Computed values

At the DFT-r2SCAN level, SmCu2O4 [C2/c, monoclinic] shows a net moment without 4f moments of 0.00 μB per formula unit.
At the DFT-r2SCAN level, PrScGe [I4/mmm, tetragonal] shows a net moment without 4f moments of 1 μB per formula unit, a magnetisation without 4f moments of 0.15 T and a spin polarisation at Fermi level percent without 4f moments of 52.
At the r2SCAN+U level, perovskite samarium orthochromite shows a net moment without 4f moments of 0.00 μB per formula unit.
At the r2SCAN+rVV10 level, Tb6CoTe2 [Pmc21, orthorhombic] shows a net moment without 4f moments of 0.00 μB per formula unit.